Simulation summary

CsFePO4·6H2O [P1, triclinic] by r2SCAN+U → unit cell volume 252.8 Å³, number of atoms in the cell 25
Sc2InGaN4 [P2/m] by r2SCAN → unit cell volume 89.79 Å³, number of formula units Z 1
AgTiRuO6 [Cmmm, orthorhombic] by r2SCAN → unit cell volume 403.6 Å³, number of formula units Z 4, volume per atom 11.21 Å³
Mg2ZnN2 [I4/mmm, tetragonal] by HSE06 → unit cell volume (Z = 2) 119.2 Å³
RbY2TlS4 [P-6m2, hexagonal] by PBEsol+SOC → unit cell volume (Z = 1) 205.2 Å³, volume per atom 25.65 Å³
Zr2PdGa3 [Cm, monoclinic] by r2SCAN → unit cell volume (Z = 2) 209.6 Å³
Au2AgBi3In2 [C222, orthorhombic] by PBEsol → unit cell volume (16 atoms) 376.8 Å³
Tl3SbS3 [Cm, monoclinic] by PBEsol → unit cell volume 451.9 Å³, number of atoms in the cell 14
CuGaSiSe4 [C2, monoclinic] by PBEsol → unit cell volume (14 atoms) 315.2 Å³
Ta4MoC4 [I4/m, tetragonal] by r2SCAN+rVV10 → unit cell volume 212.9 Å³, number of formula units Z 2, volume per atom 11.83 Å³
TaC [P63/mmc, hexagonal] by r2SCAN → unit cell volume 52.15 Å³, number of atoms in the cell 4
BaIn2Te4 [I422, tetragonal] by BEEF-vdW → unit cell volume (Z = 2) 559.7 Å³
Ga5Al2N7 [R-3m, rhombohedral] by PET-MAD-S 1.6 (machine-learned potential) → unit cell volume (hexagonal axes) 380.5 Å³, number of atoms in the cell 42, volume per atom 9.059 Å³
Pd2PtCd2S8 [C2/m, monoclinic] by PBEsol → unit cell volume (26 atoms) 517.6 Å³
RuFeCl6 [R3, rhombohedral] by rev-vdW-DF2 → unit cell volume (hexagonal axes, Z = 3) 521.1 Å³, volume per atom 21.71 Å³
Ni3GeTe2 [P63/mmc, hexagonal] by r2SCAN+rVV10 → unit cell volume (Z = 2) 217.3 Å³, volume per atom 18.11 Å³
RuPdNi2Si8 [P4/mmm, tetragonal] by mBEEF → unit cell volume 167.0 Å³, number of formula units Z 1
Ni3Cu [R-3m, rhombohedral] by r2SCAN → unit cell volume (hexagonal axes) 128.6 Å³, number of atoms in the cell 12
Rb4Au9 [R-3m, rhombohedral] by r2SCAN → unit cell volume (hexagonal axes) 1021 Å³, number of formula units Z 3
HfZrS4 [P-3m1, trigonal] by r2SCAN+D3(BJ) → unit cell volume 541.1 Å³, number of atoms in the cell 24
Co2NiSi6 [P-3m1, trigonal] by PBEsol → unit cell volume 113.3 Å³, number of atoms in the cell 9, volume per atom 12.59 Å³
WSi3O8 [Cmmm, orthorhombic] by r2SCAN → unit cell volume (24 atoms) 208.4 Å³
CsYTe3O8 [R-3, rhombohedral] by PBE → unit cell volume (hexagonal axes, Z = 6) 1426 Å³
Pd2Si [P63/mmc, hexagonal] by PET-OMat-S (machine-learned potential) → unit cell volume (6 atoms) 86.52 Å³
Cs2NbBr4I2 [I4/mmm, tetragonal] by SOGGA → unit cell volume (Z = 2) 639.5 Å³
α-Zn2SiO4 by HSEsol → unit cell volume (hexagonal axes, 126 atoms) 1538 Å³
SiGe [P63/mmc, hexagonal] by PBEsol → unit cell volume (4 atoms) 70.53 Å³
Ga2AlP3 [I-4m2, tetragonal] by PBEsol → unit cell volume (Z = 2) 242.5 Å³
NiSnF4 [P-1, triclinic] by r2SCAN+U → unit cell volume (12 atoms) 160.7 Å³
Pt5Te7 [P3m1, trigonal] by r2SCAN+D4 → unit cell volume 313.7 Å³, number of formula units Z 1, volume per atom 26.14 Å³
YbIn [Pm-3m, cubic] by HSE06 → unit cell volume (2 atoms) 57.38 Å³, volume per atom 28.69 Å³
Zn3CdHg2O6 [Cm, monoclinic] by MACE-MPA-0 (machine-learned potential) → unit cell volume (24 atoms) 325.2 Å³